Calculated properties

[r²SCAN] CaPb2PtO6 (Cmmm): imaginary part of the interband dielectric function at 3 eV = 2.9, imaginary part of the interband dielectric function at 5 eV = 3.5
[r2SCAN+U] CaFeSn2O6 (P42/nmc): energy separation between the spin-up and spin-down valence band maxima = 0.51 eV, energy of the other spin channel's band edge above the conduction band minimum = 0.13 eV
[r²SCAN] EuInPt (No. 62) (remark: metallic, and in good metals electrons carry most of the heat): K/G = 2.92, longitudinal speed of sound = 3.27 km s⁻¹, S-wave velocity V_S = 1.59 km s⁻¹, mean acoustic wave velocity = 1.78 km s⁻¹, T_D = 186 K, κ_L,min = 0.44 W/(m K)
[r²SCAN] RaMg2(AsO4)2 (R-3): energy separation ΔE to the next valence band = 0.00 eV
[r²SCAN] B₂Ni₂Y (No. 15): EFG V_zz (B) = 0.84 ×10²¹ V/m², EFG asymmetry parameter η at the B site = 0.56, modulus of the boron nuclear quadrupole coupling e²Qq/h = 0.821 MHz, highest zero-field quadrupole resonance frequency of the B nuclei = 0.431 MHz
[r²SCAN] Sr9Cu2Zn4O14 (C2/m), self-trapped electron (remark: no self-trapped carrier was found): E_trap = 0.00 eV
[r²SCAN] Bi₃InZr₅ (No. 193): R at λ = 450 nm = 47 %, R at λ = 550 nm = 49 %, R at λ = 633 nm = 56 %, R at λ = 650 nm = 57 %
[r2SCAN+rVV10] C₂H₇I₃N₂O₂ (No. 14): hull distance = 97 meV per atom, cohesive energy per atom = 3.71 eV atom⁻¹, volumetric mass density = 3.15 g/cc, spin-orbit-corrected formation energy per atom = -0.493 eV atom⁻¹
[r2SCAN+rVV10] Ba₂CeNaSe₄ (No. 10): NN Ce–Se separation = 2.98 Å, NN Na–Se separation = 3.06 Å, NN Ba–Se separation = 3.22 Å
[r²SCAN] Mo₃Nb(1 1 0) (No. 71): surface energy σ = 3.10 J/m²
[r2SCAN+rVV10] OSr₃Te₂ (No. 15): m*_DOS (electrons) = 1.2 m₀, CB effective density of states at room temperature = 3.2e+19 cm^-3, energy offset of the second conduction band from the first = 0.06 eV, effective mass of holes = 1.6 m₀, density of states effective mass of holes = 2.6 m₀, hole effective density of states (Nv) at room temperature = 1.1e+20 cm^-3
[r²SCAN] As₄Pb₂SiSn (No. 82), on the lattice of Cd2SnSiAs4: mean nearest-neighbour (NN) spacing = 2.421 Å, average distance from the Pb site to its 4 nearest neighbors = 2.782 Å
[r2SCAN+rVV10 with HSE06 band edges] cubic MgAl₂O₄ (111) with a cubic Mg₂GeO₄ (111) overlayer, lattice match 2: valence band offset of Mg₂GeO₄ with respect to MgAl₂O₄ = -0.425 eV, conduction band offset of Mg₂GeO₄ with respect to MgAl₂O₄ = -2.45 eV
[r2SCAN+rVV10] GaS (gallium monosulfide) (No. 160): vibrational contribution to the free energy at 50 K = 41 meV per atom, vibrational contribution to the free energy at 100 K = 38 meV per atom, vibrational contribution to the free energy at 200 K = 23 meV per atom, vibrational contribution to the free energy at 298 K = -2 meV per atom, vibrational contribution to the free energy at 600 K = -118 meV per atom, vibrational contribution to the free energy at 1000 K = -332 meV per atom
[r²SCAN] Ag₈Ca₃ (No. 229), neutral Ca monovacancy (V_Ca), Ca-rich: formation energy = 1.87 eV
[r2SCAN+rVV10 with HSE06 band edges] CuLa₃Se₇Si (No. 173), F substitutional on Se (F_Se), site 6c at 0.11 0.58 0.73, in the growth that favours it most: defect formation energy at mid-gap = 1.24 eV